DFT results

## MgHf(BO$_{3}$)$_{2}$ (space group R-3)
r2SCAN results
magnetic moment per formula unit: 0.00 μB

## Tc4HfC5 (space group #194)
r2SCAN results
magnetic moment per formula unit: 0.00 μB

## Li$_{2}$Pt$_{3}$Cu$_{2}$ (space group Ibam)
r2SCAN results
magnetic moment per formula unit: 0.00 μB

## NbPS (space group Immm)
PBE results
magnetic moment per formula unit: 0.00 μB

## La$_{2}$Fe$_{2}$O$_{3}$S$_{2}$ (space group I4/mmm)
r²SCAN+rVV10 results
remark: other calculations of this phase find no net moment
magnetic moment per formula unit: 8.00 μB

## TiCo$_{2}$ (space group P6$_{3}$/mmc)
PBE results
magnetic moment per formula unit: 0.94 μB

## Fe$_{3}$SiO$_{5}$ (space group Pmn2$_{1}$)
PBE+U results
magnetic moment per formula unit: 0.00 μB

## rocksaline MgWN$_{2}$
r²SCAN+rVV10 results
magnetic moment per formula unit: 0.00 μB

## TcIn (space group I4/mmm)
r²SCAN+rVV10 results
magnetic moment per formula unit: 0.00 μB

## Y10IrSb5 (space group Pmc21)
r²SCAN+rVV10 results
magnetic moment per formula unit: 2.31 μB

## AuCd4 (space group I4/m)
r²SCAN+rVV10 results
magnetic moment per formula unit: 0.00 μB

## Mg$_{3}$Co$_{2}$Ga (space group P4/mmm)
PBEsol+SOC results
remark: doubtful: the run may have ended in a false, metastable or unconverged electronic or spin state
magnetic moment per formula unit: 0.01 μB